* hexagonal MoC (10-10) grown on monoclinic MgGeO3 (110), lattice match 2: r2SCAN+rVV10 (remark: this method failed a lab check: work of separation) work per unit area to separate the interface into two free surfaces 0.782 J m⁻²
* Cm InGa3N4(010) [wurtzite (11-20)] on Fddd Ag2SeO4(001): r2SCAN+rVV10 work per unit area to separate the interface into two free surfaces 1.26 J m⁻², shortest distance across the interface 1.94 angstrom, interfacial dipole -0.29 eV
* Pnma NiGe(011) on I4/mmm Bi2O2Se(112): r2SCAN+rVV10 (remark: this method failed a lab check: work of separation) work per unit area to separate the interface into two free surfaces 1.33 J m⁻²
* bct In (101) grown on hexagonal La (0001): r2SCAN+rVV10 work per unit area to separate the interface into two free surfaces 1.97 J m⁻², shortest distance across the interface 3.25 angstrom, junction contact potential 0.630 eV
* cubic antiperovskite Ca3PN (100) grown on tetragonal SnO2 (100), lattice match 3: r2SCAN+rVV10 work per unit area to separate the interface into two free surfaces 1.76 J m⁻², shortest distance across the interface 2.02 angstrom
* cubic SrS (100) grown on tetragonal CdSnP2 (100): r2SCAN+rVV10 work per unit area to separate the interface into two free surfaces 0.31 J m⁻², shortest distance across the interface 3.11 angstrom, interfacial dipole -0.25 eV
* B1 HoAs (100) grown on B2 YbIn (100): r2SCAN+rVV10 work per unit area to separate the interface into two free surfaces 1.37 J m⁻², shortest distance across the interface 2.79 angstrom, junction contact potential 1.15 eV
* cubic MgAg (110) grown on hexagonal MoSe2 (0001): r2SCAN+rVV10 (remark: this method failed a lab check: work of separation) work per unit area to separate the interface into two free surfaces 0.67 J m⁻²
* rhombohedral NaScO2 (10-14) grown on cubic LaAlO3 (110): r2SCAN+rVV10 work per unit area to separate the interface into two free surfaces 1.20 J m⁻², shortest distance across the interface 1.79 angstrom, interfacial dipole -1.11 eV
* chalcopyrite MgGeP2 (110) grown on tetragonal HgCdTe2 (001) [zincblende (100)]: r2SCAN+rVV10 work per unit area to separate the interface into two free surfaces 0.389 J m⁻², shortest distance across the interface 2.48 angstrom, interfacial dipole 0.143 eV
* cubic AlAs (110) grown on tetragonal ZnSiAs2 (101): r2SCAN+rVV10 work per unit area to separate the interface into two free surfaces 0.90 J m⁻², shortest distance across the interface 2.33 angstrom, interfacial dipole 0.10 eV
* rutile-type IrO2 (100) grown on hcp Er (0001): r2SCAN+rVV10 work per unit area to separate the interface into two free surfaces 6.67 J m⁻², shortest distance across the interface 2.05 angstrom, junction contact potential 2.70 eV
* Pt3Sn (111) coating on graphite-structured C (0001): r2SCAN+rVV10 (remark: this method failed its lab check) reversible work per unit area to separate the interface into two free surfaces 0.50 J m⁻², metal–substrate work of adhesion Wa (not exceeding 2σ_metal) 0.50 J m⁻², wetting angle θ 135 degrees
* bct In (101) grown on hexagonal SrPd5 (10-10): r2SCAN+rVV10 work per unit area to separate the interface into two free surfaces 3.29 J m⁻², shortest distance across the interface 2.61 angstrom, junction contact potential -1.37 eV
* marcasite-type OsSb2 (010) grown on rhombohedral NaHoS2 (10-14): r2SCAN+rVV10 work per unit area to separate the interface into two free surfaces 0.338 J m⁻², shortest distance across the interface 3.21 angstrom, interfacial dipole 0.314 eV
* hexagonal V2AlC (0001) grown on rhombohedral InF3 (11-20), lattice match 3: r2SCAN+rVV10 (remark: this method failed a lab check: work of separation) work per unit area to separate the interface into two free surfaces 3.13 J m⁻²
* CoAl(110) on MgSiN2(100) (β-NaFeO2 structure): r2SCAN+rVV10 (remark: this method failed its lab check) reversible work per unit area to separate the interface into two free surfaces 2.17 J m⁻², metal–substrate work of adhesion Wa (not exceeding 2σ_metal) 2.17 J m⁻², wetting angle θ 101 degrees
* γ-Ca2GeO4 (100) grown on tetragonal Bi2O2Se (112): r2SCAN+rVV10 work per unit area to separate the interface into two free surfaces 1.26 J m⁻², shortest distance across the interface 2.29 angstrom, interfacial dipole -1.60 eV
* tetragonal CuAl2 (101) grown on orthorhombic ZnCl2 (100): r2SCAN+rVV10 (remark: this method failed a lab check: work of separation) work per unit area to separate the interface into two free surfaces 0.885 J m⁻²
* MgCu2-type HfMo2 (100) grown on pyrochlore Gd2Ti2O7 (100): r2SCAN+rVV10 (remark: this method failed a lab check: work of separation) work per unit area to separate the interface into two free surfaces 2.07 J m⁻²
* body-centered cubic W (111) grown on hexagonal MoSe2 (0001): r2SCAN+rVV10 (remark: this method failed a lab check: work of separation) work per unit area to separate the interface into two free surfaces 1.35 J m⁻²
* orthorhombic Sb2Se3 (101) grown on rhombohedral CsICl2 (11-20): r2SCAN+rVV10 work per unit area to separate the interface into two free surfaces 0.19 J m⁻², shortest distance across the interface 3.44 angstrom, interfacial dipole 0.16 eV
* cubic TiN (100) grown on orthorhombic SiS2 (110): r2SCAN+rVV10 (remark: this method failed a lab check: work of separation) work per unit area to separate the interface into two free surfaces 0.345 J m⁻²
* tetragonal CdZnTe2 (100) [zincblende (110)] grown on cubic ScPdSb (110): r2SCAN+rVV10 work per unit area to separate the interface into two free surfaces 1.51 J m⁻², shortest distance across the interface 2.61 angstrom, interfacial dipole -0.03 eV